Calculated properties

| Formula | Space group | Functional | Result |
|---|---|---|---|
| Sn3BiTe4 | R-3m | r²SCAN+rVV10 | Bi 6s partial density of states at the Fermi level per eV per Bi atom 0.002; Bi 6p partial density of states at the Fermi level per eV per Bi atom 1.31; Sn 5s partial density of states at the Fermi level per eV per Sn atom 0.017; Sn 5p partial density of states at the Fermi level per eV per Sn atom 0.67; Te 5s partial density of states at the Fermi level per eV per Te atom 0.076; Te 5p partial density of states at the Fermi level per eV per Te atom 0.11 |
| Ca4ScMg5 | P4/mmm | r²SCAN | Ca 3d partial density of states at the Fermi level per eV per Ca atom 0.78; Sc 3d partial density of states at the Fermi level per eV per Sc atom 1.36 |
| CuNiAs6 | C2/m | r²SCAN | Ni 3d partial density of states at the Fermi level per eV per Ni atom 0.75; Cu 3d partial density of states at the Fermi level per eV per Cu atom 0.33; As 4s partial density of states at the Fermi level per eV per As atom 0.061; As 4p partial density of states at the Fermi level per eV per As atom 0.37 |
| NiPt3Cu12 | P4/mmm | r²SCAN | Ni 3d partial density of states at the Fermi level per eV per Ni atom 0.79; Pt 5d partial density of states at the Fermi level per eV per Pt atom 0.28; Cu 3d partial density of states at the Fermi level per eV per Cu atom 0.20 |
| Ag2Sr4N | I4/mmm | r²SCAN | Sr 4d partial density of states at the Fermi level per eV per Sr atom 0.44; Ag 4d partial density of states at the Fermi level per eV per Ag atom 0.014; N 2p partial density of states at the Fermi level per eV per N atom 0.15 |
| Sn7Ce3 | Cmmm | r²SCAN | Ce 5d partial density of states at the Fermi level per eV per Ce atom 0.30; Ce 4f partial density of states at the Fermi level per eV per Ce atom 0.94; Sn 5s partial density of states at the Fermi level per eV per Sn atom 0.037; Sn 5p partial density of states at the Fermi level per eV per Sn atom 0.25 |
| Zr2FeCo3 | R-3m | r²SCAN | Zr 4d partial density of states at the Fermi level per eV per Zr atom 0.83; Fe 3d partial density of states at the Fermi level per eV per Fe atom 0.37; Co 3d partial density of states at the Fermi level per eV per Co atom 0.57 |
| GaMgLi4 | P6/mmm | r²SCAN | Ga 4s partial density of states at the Fermi level per eV per Ga atom 0.038; Ga 4p partial density of states at the Fermi level per eV per Ga atom 1.07 |
| GaRh3La3 | Cmcm | r²SCAN | La 5d partial density of states at the Fermi level per eV per La atom 0.50; La 4f partial density of states at the Fermi level per eV per La atom 0.048; Rh 4d partial density of states at the Fermi level per eV per Rh atom 0.24; Ga 4s partial density of states at the Fermi level per eV per Ga atom 0.039; Ga 4p partial density of states at the Fermi level per eV per Ga atom 0.39 |
| L12 triiron aluminide | Pm-3m | r²SCAN | Fe 3d partial density of states at the Fermi level per eV per Fe atom 0.37; Al 3p partial density of states at the Fermi level per eV per Al atom 0.28 |
| PtNi8Ca3 | R-3m | r²SCAN | Ca 3d partial density of states at the Fermi level per eV per Ca atom 0.15; Ni 3d partial density of states at the Fermi level per eV per Ni atom 0.73; Pt 5d partial density of states at the Fermi level per eV per Pt atom 0.24 |
| In2Pd3IrY2 | P3m1 | r²SCAN | Y 4d partial density of states at the Fermi level per eV per Y atom 0.68; Ir 5d partial density of states at the Fermi level per eV per Ir atom 0.46; Pd 4d partial density of states at the Fermi level per eV per Pd atom 0.16; In 5s partial density of states at the Fermi level per eV per In atom 0.055; In 5p partial density of states at the Fermi level per eV per In atom 0.61 |
| Pd14MnV | P4/mmm | r²SCAN | V 3d partial density of states at the Fermi level per eV per V atom 1.82; Mn 3d partial density of states at the Fermi level per eV per Mn atom 0.12; Pd 4d partial density of states at the Fermi level per eV per Pd atom 0.92 |
| Cu2Ni3Ge | Cmmm | r²SCAN | Ni 3d partial density of states at the Fermi level per eV per Ni atom 0.44; Cu 3d partial density of states at the Fermi level per eV per Cu atom 0.13; Ge 4s partial density of states at the Fermi level per eV per Ge atom 0.066; Ge 4p partial density of states at the Fermi level per eV per Ge atom 0.24 |
| Pd8ZnAl2 | Immm | r²SCAN | Pd 4d partial density of states at the Fermi level per eV per Pd atom 0.33; Zn 3d partial density of states at the Fermi level per eV per Zn atom 0.010; Al 3p partial density of states at the Fermi level per eV per Al atom 0.32 |
| GaPd6Fe | P4/mmm | r²SCAN | Fe 3d partial density of states at the Fermi level per eV per Fe atom 0.45; Pd 4d partial density of states at the Fermi level per eV per Pd atom 0.64; Ga 4s partial density of states at the Fermi level per eV per Ga atom 0.13; Ga 4p partial density of states at the Fermi level per eV per Ga atom 0.16 |